DD-RSH-CAM+SOC run on C4Se6 in P21/c, monoclinic finished: computed electronic band gap = 2.14 eV
r2SCAN meta-GGA run on Ba2UCuO6 in I4/m, tetragonal, S_O center (4-fold site), substituted fraction x = 1/18 finished: max. atomic spin moment ms = 0.642 μB
r2SCAN meta-GGA run on SrNi4B4 in P42/n, tetragonal finished: D(EF) = 0.39 per eV per atom
r²SCAN+rVV10 shifted to the HSE06 gap run on Cs2Tl2IrO4 in C2/m, monoclinic finished: refractive index n (λ → ∞) = 2.35, high-frequency relative permittivity = 5.50, index of refraction n for 589 nm light = 2.81, long-wavelength Δn = 0.483, birefringence Δn at 589 nm = 0.947, optical absorption edge at 1 μm⁻¹ (direct transitions only) = 1.93 eV
r2SCAN meta-GGA run on Ti2CoPt2CuZn2 in P-4m2, tetragonal finished: principal component of the electric field gradient at the titanium site = -0.54 ×10²¹ V/m², EFG asymmetry parameter η at the Ti site = 0.74, abs(CQ) for Ti = 3.21 MHz, highest-frequency Ti NQR line = 0.649 MHz, principal component of the electric field gradient at the cobalt site = 0.08 ×10²¹ V/m², EFG asymmetry parameter η at the Co site = 0.00
r2SCAN meta-GGA run on PdSbAs2 in C2/m finished: ΔEf = -0.17 eV per atom
r²SCAN+rVV10 run on lithium formate monohydrate (CH3LiO3) finished: vibrational free energy at 50 K = 178 meV atom⁻¹, vibrational free energy at 100 K = 177 meV atom⁻¹, vibrational free energy at 200 K = 169 meV atom⁻¹, vibrational free energy at 298 K = 157 meV atom⁻¹, vibrational free energy at 600 K = 95 meV atom⁻¹, vibrational free energy at 1000 K = -28 meV atom⁻¹
r2SCAN meta-GGA run on KMgPO4 in P21/c, monoclinic finished: bulk modulus B = 51 GPa
DFT (PBEsol) run on In2Ga2Sb3As in P3m1, trigonal, under biaxial strain of +3% in the (0001) plane, other dimensions fixed finished: min. optical phonon freq. at Γ (imag. as negative) = 30.50 cm⁻¹
r²SCAN+rVV10 run on BaAgTeF in P4/nmm, tetragonal finished: principal component of the electric field gradient at the silver site = -1.18 ×10²¹ V/m², EFG asymmetry parameter η at the Ag site = 0.00, principal component of the electric field gradient at the barium site = 6.14 ×10²¹ V/m², EFG asymmetry parameter η at the Ba site = 0.00, abs(CQ) for Ba = 35.0 MHz, highest-frequency Ba NQR line = 17.5 MHz
r2SCAN meta-GGA run on Mg6PtAu2 in Immm, orthorhombic finished: Pt-5d N(EF) per eV per Pt atom = 0.13, Au-5d N(EF) per eV per Au atom = 0.034
r2SCAN meta-GGA run on YRuCu in Imma finished: 400–700 nm absorption cross section per volume of a sphere in water in the small-particle limit = 14 μm²/μm³, 700–1350 nm absorption cross section per volume of a sphere in water in the small-particle limit = 4.1 μm²/μm³
r²SCAN+rVV10 run on CsAuAl2Br8 in R-3, rhombohedral finished: convex hull distance ΔE_hull = 54 meV atom⁻¹, E_coh = 3.19 eV per atom, density = 4.54 g cm⁻³, ΔEf with SOC = -1.184 eV per atom
HSE06 hybrid DFT run on Sc3BrCl7 in Cm finished: computed electronic band gap = 0.00 eV
HSE06 hybrid DFT run on PbCrSeO6 in C2 finished: computed direct gap Eg^dir = 2.02 eV, computed band gap including spin-orbit coupling = 1.94 eV
r2SCAN meta-GGA run on Y2Au4Ga3Al in P-4m2 finished: spectral position of the reflectivity minimum = 390 nm, reflectance at the dip = 42 %
r2SCAN meta-GGA run on FeCoRuGa in F-43m, cubic finished: minimum cobalt–gallium bond distance d_min = 2.53 Å, minimum iron–cobalt bond distance d_min = 2.53 Å, minimum iron–ruthenium bond distance d_min = 2.53 Å
r²SCAN+rVV10 with HSE06 band edges run on Ge2SeS in Pmc21, Ga on Ge's site, site 2b at 0.5 0.36 0.25, in the growth that favours it most finished: formation energy (charge +1, Fermi level at VBM) = 0.74 eV, formation energy (charge 0, Fermi level at VBM) = 1.14 eV, formation energy (charge -1, Fermi level at VBM) = 1.67 eV
r²SCAN with HSE06's shift run on amorphous Ge56Ga44 oxide (remark: a learned potential made the glass) finished: real part of the refractive index at 633 nm = 1.789
r2SCAN meta-GGA run on Ca2AgGa6 in C2/m, monoclinic finished: distance between nearest gallium atoms = 2.62 Å, minimum silver–gallium bond distance d_min = 2.65 Å, minimum calcium–gallium bond distance d_min = 3.10 Å
r2SCAN meta-GGA run on SrSe2O5 in P-1 finished: elastic tensor component C11 = 75.1 GPa, elastic tensor component C12 = 15.7 GPa, elastic tensor component C13 = 19.4 GPa, elastic tensor component C22 = 67.0 GPa, elastic tensor component C23 = 14.4 GPa, elastic tensor component C33 = 58.5 GPa
r2SCAN meta-GGA run on CsPdF6 in R-3m, rhombohedral finished: d ln μ/d ln V of the magnetic moment μ = 0.01, bulk modulus under hydrostatic loading = 16.8 GPa
r²SCAN+rVV10 with HSE06 band edges run on hexagonal NbSe2(0001)/orthorhombic TlF3(010) contact (remark: this method failed a lab check: a barrier's change between two metals on one substrate) finished: Schottky barrier height for electrons = -0.27 eV, Schottky barrier height for holes = 3.51 eV
r2SCAN meta-GGA run on Hf6CN5(010) slab in Cmmm, orthorhombic, 13.6-Å-thick slab finished: surface formation energy = 1.51 J/m²
HSE06 hybrid DFT run on Ca5Si2N6 in C2/m, monoclinic, Vac_Ca center, Wyck. 4h, x/a = 0, y/b = 0.24, z/c = 0.5 finished: (-/2-) level relative to the valence band maximum = 0.65 eV, (-/2-) level's depth below the conduction band minimum = 3.07 eV
r²SCAN+rVV10 with HSE06 band edges run on P41212 TeO2(100) on P4/nmm LiOH(001) finished: valence band offset of TeO2 with respect to LiOH = 0.82 eV, conduction band offset of TeO2 with respect to LiOH = -1.24 eV
r2SCAN meta-GGA run on Ir2WAl in P4/mmm (remark: metallic, and in good metals electrons carry most of the heat) finished: ratio of bulk modulus to shear modulus = 1.64, longitudinal sound velocity = 5.60 km s⁻¹, shear sound velocity = 3.25 km s⁻¹, average acoustic velocity = 3.61 km s⁻¹, θ_Debye = 444 K, amorphous limit of the lattice thermal conductivity = 1.2 W/m-K
r²SCAN+rVV10 run on C6H6N4O in P21/c, monoclinic finished: me* at 25° from the (100) plane normal = 3.5 m0, electron effective mass along b = 14 m0, electron mass 3° off the [10−1] direction = 18 m0
r2SCAN meta-GGA run on CaLa2PdO6 in P21/c, monoclinic finished: minimum palladium–oxygen bond distance d_min = 2.01 Å, minimum calcium–oxygen bond distance d_min = 2.26 Å, minimum lanthanum–oxygen bond distance d_min = 2.40 Å
r2SCAN meta-GGA run on MnRhZn2 in Fm-3m (remark: metallic, and in good metals electrons carry most of the heat) finished: ratio of bulk modulus to shear modulus = 2.63, longitudinal sound velocity = 4.99 km s⁻¹, shear sound velocity = 2.51 km s⁻¹, average acoustic velocity = 2.81 km s⁻¹, θ_Debye = 351 K, amorphous limit of the lattice thermal conductivity = 0.98 W/m-K
DFT (PBEsol) run on BaAuSn(11-20) slab in P-6m2, hexagonal, 9.8-Å-thick slab finished: surface formation energy = 0.75 J/m²
r²SCAN+U+rVV10 run on TaVBr6 in P-31m finished: Bader partial charge averaged over Ta sites = 1.98 e, Bader partial charge averaged over V sites = 1.34 e, Bader partial charge averaged over Br sites = -0.55 e